crystal & symmetry & method & 6s-projected electron count per Bi site in the occupied bands & centroid of the occupied Bi 6s PDOS (E$_F$ = 0) [eV] & 6p-projected electron count per Bi site in the occupied bands & centroid of the occupied Bi 6p PDOS (E$_F$ = 0) [eV] & 2p-projected electron count per N site in the occupied bands & centroid of the occupied N 2p PDOS (E$_F$ = 0) [eV] \\
\hline
Mg3BiN & C2/m & r2SCAN & 1.9 & -11.42 & 4.3 & -3.09 & 5.1 & -3.29 \\